Calculated properties

Within HSE06, Be on Si's site next to Mg on Si's site in 4H-SiC (P63mc) (remark: another spin is within 0.1 eV) is found to have a net spin magnetic moment m_s at defect charge -1 of 1 μB and a net spin magnetic moment m_s at defect charge -2 of 0 μB.
Within HSE06, the tungsten–carbon complex (W_In–C_O) in bixbyite indium oxide (#206) (remark: C_O–W_In(+5) has rearranged away from the named sites; the host may rearrange around C_O–W_In(+5); C_O–W_In(+5) may not be converged; a level of C_O–W_In may be missing) is found to have a net spin magnetic moment m_s at defect charge +5 of 0 μB.
N on O's site next to S on O's site in monoclinic HfO2 (P21/c) was studied in HSE06 (remark: N_O–S_O(+7) has rearranged away from the named sites; N_O–S_O(+7) may not be converged; a level of N_O–S_O may be missing), where its net spin magnetic moment m_s at defect charge +7 equals 0 μB.